DFT results

Crystal, Symmetry, Theory, Energy of mixing from NiIn2 and NiAl2 in the Fm-3m structure [meV/atom]
NiAlIn, F-43m, LDA, 52.57